{"compound": "cubic Bi2Pt2O7 (bismuth platinate)", "space_group": "Fd-3m", "system": "hole-type charge carriers", "method": "r2SCAN + SOC", "remark": "The undoped crystal's own electrons and holes change the coefficient by 10 μV/K or more up to 10¹⁸ per cm³ at 600 K and up to 10¹⁹ at 900 K, and the second set's often at heavier doping and lower temperature too. Those values hang on the gap, and on giving electrons and holes the same relaxation time. r2SCAN usually makes a gap too narrow. HSE06 gives these bands a gap of 1.83 eV", "Seebeck coefficient at 900 K (doping 1e+18 per cm³) [μV/K]": 255, "Seebeck coefficient at 900 K (doping 1e+19 per cm³) [μV/K]": 384, "Seebeck coefficient at 900 K (doping 1e+20 per cm³) [μV/K]": 285, "Seebeck coefficient at 900 K (doping 1e+21 per cm³) [μV/K]": 123}